Calculated properties

Mg$_2$HgSe$_3$ (space group Cc, monoclinic)
functional: r²SCAN+rVV10
Λ$_{50}$ at room temperature (phonon BTE, r2SCAN): 37.5 nm
isotropic average of the lattice thermal conductivity tensor at room temperature without isotopic disorder (phonon Boltzmann equation, r2SCAN meta-GGA): 1.28 W/(m·K)
relative weight of four-phonon processes in the scattering of heat-conducting phonons at room temperature (r2SCAN Boltzmann transport): 26.7 %